Within DFT (PBEsol), double perovskite AlLiK2H6 (at 4.5 GPa) (remark: without LO-TO splitting) is found to have a highest-frequency Γ mode without LO–TO splitting of 1579 1/cm.
Within r2SCAN meta-GGA, YLuSi2O7 in C2 is found to have an elastic stiffness C46 of 27.4 GPa.
Within r2SCAN shifted to the HSE06 gap, CdZrWO6 in P42nm is found to have an index of refraction at 589 nm for light polarized perpendicular to the c-axis of 2.32 and a refractive index at 589 nm for light polarized along c of 2.31.
BaCrS2 in P4/nmm was studied in r2SCAN meta-GGA, where its Ba 5d partial density of states at the Fermi level per eV per Ba atom equals 0.011, its Cr 3d partial density of states at the Fermi level per eV per Cr atom equals 0.23 and its S 3p partial density of states at the Fermi level per eV per S atom equals 0.037.